Computed values

With G0W0 with the Bethe-Salpeter equation (from r²SCAN), we obtain for K₂HfS₃ (potassium hafnium sulfide) (#70) a lowest direct excitonic transition energy from G₀W₀ and the Bethe–Salpeter equation of 3.31 eV and a computed exciton binding energy included in the optical gap of 0.57 eV. Calculations on KSnCl₃ (potassium tin chloride) (#62) with G0W0 with the Bethe-Salpeter equation (from r²SCAN) yield a lowest direct excitonic transition energy from G₀W₀ and the Bethe–Salpeter equation of 4.60 eV and a computed exciton binding energy included in the optical gap of 0.63 eV. Calculations on Mg₂Na₃O₆Sb (#12) with G0W0 with the Bethe-Salpeter equation (from r²SCAN) yield a lowest direct excitonic transition energy from G₀W₀ and the Bethe–Salpeter equation of 5.70 eV and a computed exciton binding energy included in the optical gap of 0.84 eV.